Calculated properties

## Ba2OTe (space group P4/nmm), La on Ba's site, site 2a at 0.75 0.25 0
r2SCAN+rVV10 with HSE06 band edges results
remark: further charges may be stable
donor level (+/0) below Ec: 0.02 eV

## Cd3(AsO4)2 (space group P21/c), interstitial O
r2SCAN with HSE06 band edges results
double donor level (2+/+) below Ec: 3.00 eV
donor level (+/0) above Ev: 1.06 eV
donor level (+/0) below Ec: 2.44 eV
double acceptor level (-/2-) above Ev: 2.39 eV
double acceptor level (-/2-) below Ec: 1.11 eV